First-principles data

Ir [R-3m]
functional: RPA@r2SCAN
energy relative to fcc: 46.24 meV atom⁻¹